Calculated properties

Compound & Symmetry & Functional & Result \\
\hline
Pt$_{4}$Al$_{2}$P$_{3}$I$_{3}$ & P3m1 & DFT (PBEsol) & volume of the conventional unit cell (12 atoms) 245.8 Å³ \\
matlockite (PbFCl) & P4/nmm & CHGNet 0.3.0 (machine-learned potential) & volume of the conventional unit cell (6 atoms) 125.8 Å³; volume per atom 20.97 Å³ \\
Pb$_{2}$Sn$_{2}$Te$_{3}$Se & I4/mmm & PET-OMat-S (machine-learned potential) & volume of the conventional unit cell 529.1 Å³; number of formula units Z 2 \\
MgCoGa$_{2}$ & Pnma & r2SCAN meta-GGA & volume of the conventional unit cell (Z = 4) 241.0 Å³ \\